According to r2SCAN+rVV10, the (100) facet of V-phase Sc2AlSi2 (film 16.4 angstroms in thickness) (remark: doubtful: it includes the strain energy of another functional's geometry) has an E_surf of 1.72 J/m^2.